Calculated properties

CuAu-ordered Ga2AsSb; PBEsol+D3(BJ); cell volume 99.90 Å³; number of atoms in the cell 4; volume per atom 24.97 Å³
La2AuCuGe2 in P3m1; r2SCAN; unit-cell volume (Z = 1) 138.4 Å³; volume per atom 23.07 Å³
Hf4CN3 in Cmmm; PBEsol; cell volume 185.5 Å³; number of atoms in the cell 16
CuAu-type InCuSe2; LDA; cell volume V (4 atoms) 95.93 Å³; volume per atom 23.98 Å³
SnBePbMgTe4 in P2/m; SG4; unit-cell volume (8 atoms) 213.3 Å³; volume per atom 26.67 Å³
TcFeLiO4 in Imma; HSE06; conventional cell volume (Z = 4) 297.4 Å³
Ta2Ni9Al in P4/mmm; r2SCAN; unit-cell volume (12 atoms) 140.2 Å³
InGaP2 in Cm; PBE; unit-cell volume (16 atoms) 376.9 Å³; volume per atom 23.56 Å³
MgCaF4 in P4/mmm; LDA; cell volume V (6 atoms) 66.54 Å³
SrBaSeSO8 in P3m1; PET-OMAD-S (machine-learned potential); unit cell volume (Z = 1) 211.6 Å³
Al3Co6MoHf2 in P4/mmm; PBEsol; volume of the conventional unit cell 155.6 Å³; number of formula units Z 1
Pr4O4Se3 in Amm2; HSE06; unit cell volume (22 atoms) 451.9 Å³
Ga4Ti2Sc in I4/mmm; PBEsol; cell volume V 229.5 Å³; number of formula units Z 2
AuBi2GeTe5 in P2/m; r2SCAN+rVV10; cell volume 583.7 Å³; number of atoms in the cell 18; volume per atom 32.43 Å³
Zn4GeSiO8 in I-4; PBEsol; conventional cell volume 328.9 Å³; number of formula units Z 2
cubic AlP; PBE; unit cell volume 169.4 Å³; number of formula units Z 4; volume per atom 21.17 Å³